Computed values

Calculations on Sc2CF2 (#166) (600 K) with r2SCAN+rVV10 yield a median group velocity of heat-carrying phonons along the direction of highest thermal conductivity of 3.9 km/s and a median τ of heat-carrying phonons along the κ_max direction of 3.2 ps.
With vdW-DF-cx, we obtain for RhTe2 (Pnnm) a mass per unit volume of 8.37 g/cm^3, an energy above the lowest-energy combination of other phases of 40 meV per atom and an electronic DOS g(E_F) of 0.76 per eV per atom. In the lab, RhTe2 (pyrite, Pa-3) shows a density of 8.84 g/cm³ (polycrystal).
Calculations on Bi6Cr2O15 (Ccc2) with r2SCAN yield a static k value of 22.0.
Calculations on MgZrRhGa (#216) with r2SCAN yield a wavelength at the reflectance minimum of 400 nm and a R at the reflectance dip of 42 %.
Calculations on HgCu2S2Te (#156) with PBEsol yield a D(E) averaged from about 0.4 eV below to about 0.4 eV above E_F of 0.602 states/eV per atom.
Calculations on tetragonal PbTiO3 (100) grown on tetragonal BaWO4 (001) with r2SCAN+rVV10 yield a work of separation (WoS) of 1.16 J m⁻², a d_min (film–substrate) of 2.17 angstrom and an interface dipole potential of 0.570 eV.
Calculations on Mo3FePtN (P213) with r2SCAN yield a theoretical E_gap of 0.00 eV.
Calculations on Rh3AuAl4 (#123) with PET-OMat-S (machine-learned potential) yield a lowest optical phonon frequency at Γ (imaginary shown as negative) of 29.47 cm-1.